First-principles data

| Crystal | Symmetry | Case | experiment | Theory | Remark | Result |
|---|---|---|---|---|---|---|
| Ir2Ga | P2/m | (10-1) surface | - | DFT-r2SCAN | - | γ_surf 2.1 J m⁻² |
| rhombohedral CdAl4As4Se | R3m | As vacancy, position 3a, x/a = 0, y/b = 0, z/c = 0.05 | - | DD-RSH-CAM | further charges may be stable | (3+/+) CTL above the VBM 0.61 eV; (3+/+) CTL below the CBM 1.81 eV; (+/0) CTL above the VBM 1.47 eV; (+/0) CTL below the CBM 0.95 eV; (0/-) CTL above the VBM 1.82 eV; (0/-) CTL below the CBM 0.60 eV |
| MoIr3 | P63/mmc | - | - | SOGGA11 | - | DOS near EF (about ±0.4 eV) 0.663 states/eV per atom |
| tetragonal FeAgZn | P4/nmm | - | - | DFT-r2SCAN | - | density 8.88 g/cc |
| tetragonal Fe2AgMg3 | P4/mmm | - | - | PBEsol+SOC | - | DOS near EF (about ±0.2 eV) 0.620 states/eV per atom; largest local magnetic moment (spin contribution) 2.363 μB; maximum on-site orbital magnetic moment (absolute value) 0.085 μB |
| hexagonal TmAgGe | P-62m | - | - | DFT-r2SCAN | - | reflectance (λ = 450 nm) 46 %; reflectance (λ = 550 nm) 46 %; reflectance (λ = 633 nm) 48 %; reflectance (λ = 650 nm) 49 % |
| orthorhombic VSbO3 | Pnma | - | - | HSE06, on the structure from r2SCAN+U, of the electrons alone, at long wavelengths | - | optical refractive index 2.521; birefringence Δn 0.066 |
| Cu3PSe3S | Cm | - | - | r2SCAN with spin–orbit coupling | The undoped crystal's own electrons and holes change the coefficient by 10 μV/K or more up to 10¹⁹ per cm³ at 600 K and up to 10²⁰ at 900 K, and the second set's often at heavier doping and lower temperature too. Those values, of which some even have their sign reversed, hang on the gap, and on giving electrons and holes the same relaxation time. r2SCAN usually makes a gap too narrow. HSE06 gives these bands a gap of 1.10 eV | σ/τ at zero doping and T = 300 K 0.00046 ×10¹⁸ per Ω m s; σ/τ at zero doping and T = 600 K 0.092 ×10¹⁸ per Ω m s; σ/τ at zero doping and T = 900 K 0.76 ×10¹⁸ per Ω m s |
| MnPd4In3 | P4/mmm | - | - | DFT-r2SCAN | - | (ρλ)_max (worst transport axis) 10.1 ×10⁻¹⁶ Ω m²; spin polarization of the current 11 % |
| tetragonal lithium uranate | I4/mmm | - | - | mTASK | - | computed min. direct gap 2.748 eV |
| tetragonal ZrCr2 | I4_1/amd | - | ZrCr2 (phase not stated): density 6.8 g/cm³ | DFT-r2SCAN | - | density 6.45 g/cc; energy above the convex hull of competing phases 120 meV/atom; cohesive energy of the solid 4.09 eV per atom; total DOS at the Fermi energy 0.76 per eV per atom |
| monoclinic RbScAs2O7 | P2_1/c | - | - | r2SCAN shifted to the HSE06 gap | - | long-wavelength refractive index 1.67; electronic dielectric constant 2.80; refractive index at a wavelength of 589 nm 1.69; long-wavelength birefringence 0.023; birefringence at 589 nm 0.024; reciprocal dispersive power 49 |
| rhombohedral tricalcium silicate | - | - | - | DFT-r2SCAN | - | density of states effective mass for electrons 0.52 m0; effective conduction band density of states (300 K) 9.4e+18 cm^-3; splitting between the lowest and second-lowest conduction bands 1.35 eV; effective hole mass 7.7 m0; hole density-of-states effective mass 11 m0; effective density of states in the valence band at 300 K 8.9e+20 cm^-3 |
| monoclinic IrAsP | P2_1/c | - | - | DFT-r2SCAN | - | temperature coefficient of the band gap at 300 K -0.42 meV/K; zero-point renormalisation (ZPR) of Eg -77 meV; total bandgap shift (zero-point + thermal) at 300 K -159 meV; temperature-induced bandgap shift from 0 K to 300 K -82 meV; ⟨ε∞⟩ 16.40 |
| tetragonal CdNi2O4 | I4_1/amd | - | - | DFT (HSE06) | - | Eg (HSE06 starting point for G₀W₀) 1.58 eV |
| tetragonal KLiSe | P4/nmm | - | - | DFT-r2SCAN | - | G-modulus 16 GPa; modulus of elasticity 41 GPa |
| monoclinic Cu2ZnSiSe2S2 | C2 | - | - | DFT-r2SCAN | without LO-TO splitting | highest optical phonon frequency at Γ 479 cm-1 |
| trigonal Ga3Mo4Se10S | P321 | NSP calculation | - | r2SCAN+rVV10 | - | atomic volume 22 Å^3/atom |
| TiH2(101)/BAs(110) Schottky contact | - | - | - | r2SCAN+rVV10 with HSE06 band edges | this method failed a lab check: a barrier's change between two metals on one substrate | φBn 1.20 eV; φBp 0.557 eV |
| Tl3MnCr2S6 | C2/m | - | - | DFT-r2SCAN | - | net magnetic moment μ 0.8 μB per atom |
| tetragonal PtCu4 | I4/m | - | - | AM05 | - | DOS near EF (about ±0.2 eV) 0.330 states/eV per atom |
| tetragonal ZnGa4Al15 | P4/mmm | - | - | DFT-r2SCAN | - | ħω_p 10.61 eV; rms band velocity at the Fermi level 13.8 ×10⁵ m/s; resistivity–mean free path product (ρλ) 6.40 ×10⁻¹⁶ Ω m²; lowest free-carrier plasma energy 10.18 eV; maximum plasma frequency 10.82 eV; electrical resistivity times electron mean free path (ρ·λ) for transport along the best axis 6.10 ×10⁻¹⁶ Ω m² |
| triclinic C11H11BrN2O2S | P-1 | - | - | r2SCAN+rVV10 | - | E_hull 298 meV/atom; cohesive energy of the solid 4.78 eV per atom; density 1.74 g/cc |
| cubic ordered SrSe0.25S0.75 | Pm-3m | - | - | DFT-HSE06 | - | computed electronic band gap 3.3 eV |